Calculated properties

At the MACE-MPA-0 (machine-learned potential) level, monoclinic TaGeSi [Cm] shows a cell volume V (24 atoms) of 372.9 Å³.